PBE run on hexagonal ordered Ba₀.₅Sr₀.₅TiTe₃ (P6̄m2) finished: volume of the conventional unit cell (10 atoms) = 318.5 Å³, volume per atom = 31.85 Å³
PBE run on rhombohedral NiMn₂SnO₆ (R3) (remark: not the ground state) finished: unit-cell volume (hexagonal axes, 30 atoms) = 326.3 Å³, volume per atom = 10.88 Å³
SevenNet-0 (machine-learned potential) run on MnNi2 (Cm) finished: volume of the conventional unit cell = 138.7 Å³, number of formula units Z = 4
r²SCAN run on rhombohedral ordered Au₃Sn₀.₅Ge₁.₅Si₃P₆ (R3m) finished: conventional cell volume (hexagonal axes, 84 atoms) = 1593 Å³
SevenNet-0 (machine-learned potential) run on monoclinic Cs₂BaCd₂Te₄ (C2/m) finished: unit cell volume = 793.7 Å³, number of atoms in the cell = 18, volume per atom = 44.09 Å³
PBE run on rhombohedral GaAlNSb (R3m) finished: cell volume V (hexagonal axes) = 235.5 Å³, number of formula units Z = 3, volume per atom = 19.63 Å³
LAK run on tetragonal SiSn (I4̄m2) finished: unit-cell volume = 88.34 Å³, number of formula units Z = 2, volume per atom = 22.09 Å³
PBEsol run on Mo2NbIr (P42/mmc) finished: unit cell volume = 124.6 Å³, number of atoms in the cell = 8
r²SCAN+rVV10 run on orthorhombic SnP₂Se₆ (Fdd2) finished: unit-cell volume (Z = 8) = 2065 Å³
SevenNet-l3i5 (machine-learned potential) run on hexagonal Sc₆Se₅S (P6̄2m) finished: unit cell volume = 244.8 Å³, number of atoms in the cell = 12, volume per atom = 20.40 Å³
AM05 run on TlLaF4 (P4/mmm) finished: conventional cell volume = 110.2 Å³, number of atoms in the cell = 6, volume per atom = 18.37 Å³
r²SCANh run on trigonal Cs₄BiO₃I (P3m1) finished: unit cell volume = 314.5 Å³, number of formula units Z = 1, volume per atom = 34.94 Å³
rVV10 run on 2H-stannic sulfide (P3̄m1) finished: unit cell volume (Z = 1) = 70.75 Å³, volume per atom = 23.58 Å³
r²SCAN run on rhombohedral Y₂PtAs₂ (R3̄m) finished: unit cell volume (hexagonal axes) = 666.0 Å³, number of formula units Z = 6
PET-OMat-S (machine-learned potential) run on orthorhombic Ta₄CN₃ (Cmm2) finished: unit cell volume = 177.2 Å³, number of formula units Z = 2
PBE run on triclinic Ti₃GeAs₄O₂ (P1) finished: volume of the conventional unit cell (10 atoms) = 234.5 Å³
MACE-MPA-0 (machine-learned potential) run on BaB2ZrS3O3 (P1) finished: conventional cell volume = 178.4 Å³, number of atoms in the cell = 10
PBE run on ZrTiSi2 (Pmn21) finished: cell volume V = 130.8 Å³, number of formula units Z = 2
r²SCAN run on glaserite-type rubidium lutetium double phosphate finished: volume of the unit cell (14 atoms) = 222.9 Å³
PET-OMAD-S (machine-learned potential) run on LiZnAs (P63mc) finished: cell volume = 97.80 Å³, number of atoms in the cell = 6
PBEsol run on rhombohedral SrAl₂ZrO₆ (R32) finished: cell volume V (hexagonal axes) = 307.1 Å³, number of formula units Z = 3
HSE06 run on Ba2ZnTeO6 (R-3m) finished: unit cell volume (hexagonal axes, 60 atoms) = 845.0 Å³
r²SCAN+rVV10 run on trigonal CsAu₃Se₂ (P3̄m1) finished: unit cell volume = 175.8 Å³, number of formula units Z = 1, volume per atom = 29.30 Å³
r²SCAN run on monoclinic Sc₃GaN₄ (C2/m) finished: unit cell volume = 176.1 Å³, number of formula units Z = 2
r²SCAN+U run on Tl2MoCl2F4 (C2/m) finished: volume of the unit cell = 378.5 Å³, number of formula units Z = 2
PBEsol run on zinc-blende BP (F-43m) finished: unit cell volume = 92.50 Å³, number of formula units Z = 4, volume per atom = 11.56 Å³
r²SCAN+rVV10 run on orthorhombic Ni₂TeS₂ (Pbcn) finished: unit-cell volume (Z = 4) = 324.6 Å³
PBEsol run on orthorhombic AgZnGa₂ (Cmcm) finished: unit cell volume (Z = 4) = 277.3 Å³, volume per atom = 17.33 Å³
optB88-vdW run on Hf2PtPd (Cmmm) finished: volume of the conventional unit cell (8 atoms) = 146.1 Å³
PET-MAD-S 1.6 (machine-learned potential) run on monoclinic SrCuSi₂ (P2₁/m) (remark: doubtful: this method may have relaxed the cell to another structure than the given one) finished: conventional cell volume = 153.2 Å³, number of atoms in the cell = 8
r²SCAN run on monoclinic FeOsO₄ (C2/m) finished: unit cell volume = 252.0 Å³, number of atoms in the cell = 24
r²SCAN run on hexagonal Li₁₀Ba₂Cu₁₉ (P6̄m2) finished: cell volume V (31 atoms) = 528.9 Å³